{"formula": "KAlGeO4", "sg": "I-4", "xc": "HSE", "unit cell volume (Z = 2) [Å³]": 227.9, "volume per atom [Å³]": 16.28}
{"formula": "ZnTiAs2S8", "sg": "C2", "xc": "rev-vdW-DF2", "unit cell volume [Å³]": 535.8, "number of formula units Z": 2, "volume per atom [Å³]": 22.33}
{"formula": "intermetallic V6Cu7Al", "sg": "C2/m, monoclinic", "xc": "r²SCAN", "unit cell volume [Å³]": 712.3, "number of atoms in the cell": 56}
{"formula": "intermetallic Nb2In", "sg": "I4/mmm, tetragonal", "xc": "GGA-PBEsol", "unit cell volume [Å³]": 112.9, "number of formula units Z": 2}